* C10H11N3O4 (space group #2): r2SCAN+rVV10 shifted to the HSE06 gap photon energy hν at the 1 per micron onset of direct absorption 3.98 eV, calculated optical absorption onset relative to Eg 0.07 eV, photon energy hν at the 10 per micron onset of direct absorption 3.98 eV, 589 nm absorption coefficient due to k-conserving transitions 0.00 per μm, ideal solar cell efficiency for a 0.5 μm thick absorber with direct absorption only 0.0 %
* Zr6PtSi2 (space group P-62m): r²SCAN unscreened Drude plasma frequency ħω_p 3.08 eV, minimum unscreened plasma energy over polarizations 2.14 eV, lowest plasmon energy 16.26 eV, quasi-static Q_LSPR (−ε1/ε2) at 633 nm 0.11, αs (opaque sample) 42 %, light transmittance τv of a 10 nm layer 22 %
* AlZnZr2 (space group #139): r²SCAN CIELAB lightness L* 75, CIE 1976 a* coordinate 3, CIELAB b* 1, C* 3
* ReW2Te4Se2 (space group #156): rVV10 (remark: doubtful) spin polarization around the Fermi energy 2.98 %, maximum atom-resolved spin moment 0.107 Bohr magnetons